DFT results

PdNi (P3m1), (11-20) surface, 5.3 Å film by SevenNet-l3i5 (machine-learned potential) -> surface energy 1.6 J/m²
Ca4MgRh (C2/c) by r2SCAN (remark: elastically unstable) -> density 2.53 g/cm³
YAcF₆ (P4₂/m) by r2SCAN -> r2SCAN gap without the coupling 7.88 eV
CaMgSnSiP4 (Pc) by r2SCAN -> shear modulus 21 GPa, Young's modulus 56 GPa
Hf₄ZrTiSn₂ (I4/mmm) by RPA@r2SCAN -> energy of mixing from Zr5TiSn2 and Hf5TiSn2 in the I4/mmm structure 2.681 meV/atom
PtPb₂ (Fm3̄m) by r2SCAN -> net moment 0.0 μB per atom
PdSO₄ (Cc) by r2SCAN + spin-orbit coupling -> valence spin splitting 20 meV, valence spin splitting coefficient α 0.18 eV Å, conduction spin splitting 0.00 meV
Hg₄S₂SeTe (P4̄m2) by PBEsol -> volume 28 Å³ per atom
Nb₄InAlC₂ (P6̄m2) by PBEsol -> lowest optical phonon at the zone centre (negative if imaginary) 76.44 cm⁻¹, resistivity from phonons at 300 K (in the basal plane) 15.30 μΩ cm, resistivity from phonons at 300 K (along c) 59.79 μΩ cm, electron-phonon coupling constant λ 0.329, electrons' mean free path at 300 K 7.548 nm
HfNi₃ (R3̄m), electron transport by HSE06 + spin-orbit coupling -> Seebeck coefficient at 600 K (doping 1e+18 per cm³) -5 μV/K, Seebeck coefficient at 600 K (doping 1e+19 per cm³) -6 μV/K, Seebeck coefficient at 600 K (doping 1e+20 per cm³) -6 μV/K, Seebeck coefficient at 600 K (doping 1e+21 per cm³) -6 μV/K
CuTe₂Se₂ (C2/c) by r2SCAN+rVV10 -> volume 26 Å³ per atom
Pr₂TeS₂ (P3̄m1) by r2SCAN+rVV10 shifted to the HSE06 gap (remark: 4f levels left out) -> computed onset above band gap 0.49 eV, onset of direct absorption at 10 per μm 3.24 eV, direct absorption at 589 nm 0.00 per μm, efficiency of an ideal solar cell 0.5 μm thick by direct absorption 5.1 %